When orthorhombic Ga2AlNAs2 in No. 44 is calculated with M08-SO, the calculated Eg is 2.54 eV.
We ran HSE06 on tetragonal BSi2As in No. 122 and found that its calculated Eg is 0.66 eV.
When tetragonal Cd4SF6 in No. 137 is calculated with r2SCAN, the calculated Eg is 2.45 eV.
When Bi6O8Se in R-3 is calculated with evGW0, the calculated Eg is 3.28 eV.
When monoclinic PdBa2P2 in No. 12 is calculated with HSE06, the calculated Eg is 0.00 eV.
We ran WC on trigonal SnAl2Fe3 in No. 164 and found that its calculated Eg is 0.00 eV.
We ran r2SCAN+U on monoclinic SnWP2O8 in No. 12 and found that its calculated Eg is 2.01 eV.
We ran PBEsol+DMFT on tetragonal Al2Co5Ti3 in No. 123 and found that its calculated Eg is 0.00 eV.
When monoclinic BiScSe3 in No. 11 is calculated with HSE06, the calculated Eg is 1.53 eV.
We ran HSE06 on trigonal Zn3Cd4MgS8 in No. 156 (under uniaxial strain of +1.6% in the [0001] direction) and found that its calculated Eg is 2.30 eV.
We ran HSE03 on triclinic Sr10N4SeS3 in No. 1 ((010) biaxial strain, ε = -3%) and found that its calculated Eg is 1.48 eV.
When TlAuSe in Pmma is calculated with HSE06, the calculated Eg is 0.22 eV.
We ran HSE06 on orthorhombic RhEu2SbO7 in No. 74 and found that its calculated Eg is 0.41 eV.
We ran SCAN on rhombohedral NbNaO3 in No. 161 and found that its calculated Eg is 3.22 eV. As measured, NbNaO3 (Pbcm) has a band gap of 3.48 eV.
When monoclinic K2N2O5 in No. 8 is calculated with HSE06, the calculated Eg is 4.53 eV.
When bixbyite Dy2O3 is calculated with HSE06 (remark: 4f levels left out), the calculated Eg is 5.48 eV. Measurements on it find a band gap of 5.0 eV.
We ran PBEsol on monoclinic Pb8AgCuAu2Ni4 in No. 12 (external pressure of 1 GPa) and found that its calculated Eg is 0.00 eV.
When monoclinic MgNi2Se2O6Cl2 in No. 12 is calculated with HSE06, the calculated Eg is 4.61 eV.
When monoclinic SnBi2K2S6 in No. 12 is calculated with HSE06, the calculated Eg is 1.97 eV.
We ran r2SCAN on tetragonal AgPtLa6 in No. 139 and found that its calculated Eg is 0.00 eV.
When rhombohedral Tl4CdP4S in No. 160 (external pressure of 0.5 GPa) is calculated with HISS, the calculated Eg is 0.27 eV.
When trigonal MnCuNaSe2 in No. 156 is calculated with r2SCAN, the calculated Eg is 0.92 eV.
We ran HSE06 on rhombohedral CdPbNa2Cl6 in No. 146 (under uniaxial strain of +1.5% in the [1-100] direction, other dimensions fixed) and found that its calculated Eg is 4.53 eV.
We ran HSE06 on Rb3LuSb2O6 in P-3m1 and found that its calculated Eg is 3.73 eV.
We ran HSE06 on monoclinic UInNa2Te4 in No. 10 and found that its calculated Eg is 0.00 eV.
We ran HSE06 on monoclinic SnIn3S6 in No. 11 and found that its calculated Eg is 0.00 eV.
We ran HSE06 on orthorhombic MnF4 in No. 62 and found that its calculated Eg is 3.53 eV.
We ran HSE06 on monoclinic CuGaAlO6P in No. 9 and found that its calculated Eg is 3.63 eV.
We ran r2SCAN+rVV10 on cubic BiTa3 in No. 223 and found that its calculated Eg is 0.00 eV.
When SiS in Cmc21 is calculated with HSE06, the calculated Eg is 0.97 eV.
When a (010)-oriented surface of monoclinic Sn3HgSbAs in No. 11 (8.2 Å thick film) is calculated with r2SCAN, the calculated Eg is 0.00 eV.
When tetragonal Ni5SiSe2 in No. 139 is calculated with HSE06, the calculated Eg is 0.00 eV.